First-principles data

At the PET-OMAD-S (machine-learned potential) level, ordered Hf0.5Ti0.5Si2 [Amm2, No. 38] shows a unit cell volume (12 atoms) of 178.9 Å³ and a volume per atom of 14.91 Å³.
According to r2SCAN meta-GGA, UCuP2 [P4/nmm, No. 129] has a volume of the unit cell (8 atoms) of 136.8 Å³.